Computed values

At the r2SCAN + SOC level, electrons in the conduction band of GeAsS (Pnna, no. 52) shows a Seebeck coefficient at 900 K (doping 1e+18 per cm³) of -706 μV/K, a Seebeck coefficient at 900 K (doping 1e+19 per cm³) of -508 μV/K, a Seebeck coefficient at 900 K (doping 1e+20 per cm³) of -312 μV/K and a Seebeck coefficient at 900 K (doping 1e+21 per cm³) of -128 μV/K. According to HSE06 + SOC, electrons in the conduction band of Cd₂As₃I (C2/c, no. 15) has a Seebeck coefficient at 900 K (doping 1e+18 per cm³) of -562 μV/K, a Seebeck coefficient at 900 K (doping 1e+19 per cm³) of -366 μV/K, a Seebeck coefficient at 900 K (doping 1e+20 per cm³) of -188 μV/K and a Seebeck coefficient at 900 K (doping 1e+21 per cm³) of -68 μV/K. According to HSE06 + SOC, electrons in SbSeS5 (P1) has a Seebeck coefficient at 900 K (doping 1e+18 per cm³) of -652 μV/K, a Seebeck coefficient at 900 K (doping 1e+19 per cm³) of -453 μV/K, a Seebeck coefficient at 900 K (doping 1e+20 per cm³) of -256 μV/K and a Seebeck coefficient at 900 K (doping 1e+21 per cm³) of -65 μV/K. According to r2SCAN + SOC, electrons in the conduction band of SbSiTe₃ (R3̄, no. 148) (remark: The undoped crystal's own electrons and holes change the coefficient by 10 μV/K or more up to 10¹⁸ per cm³ at 600 K and up to 10¹⁹ at 900 K, and the second set's often at heavier doping and lower temperature too. Those values hang on the gap, and on giving electrons and holes the same relaxation time. r2SCAN usually makes a gap too narrow. HSE06 gives these bands a gap of 0.66 eV) has a Seebeck coefficient at 900 K (doping 1e+18 per cm³) of -170 μV/K, a Seebeck coefficient at 900 K (doping 1e+19 per cm³) of -341 μV/K, a Seebeck coefficient at 900 K (doping 1e+20 per cm³) of -221 μV/K and a Seebeck coefficient at 900 K (doping 1e+21 per cm³) of -97 μV/K.